DFT results

compound & symmetry & theory & energy relative to the P-6m2 structure [meV/atom] \\
\hline
ordered Mg₀.₅Cd₀.₅Se & #166 & GGA-PBEsol & -28.63 \\